Pb4Sn3Se2Te5 (R3m, rhombohedral); PET-OMat-S (machine-learned potential); unit cell volume (hexagonal axes, Z = 3): 1380 Å³; volume per atom: 32.85 Å³
CsCl-type LiMg; PBE; unit cell volume (Z = 1): 40.32 Å³
yttrium tantalum nitride (YTaN2) (Pnma, orthorhombic); r2SCAN; cell volume: 200.6 Å³; number of formula units Z: 4; volume per atom: 12.54 Å³
gold copper germanide (Au2CuGe3) (P-3m1, trigonal); PBE; volume of the unit cell: 224.8 Å³; number of formula units Z: 2; volume per atom: 18.73 Å³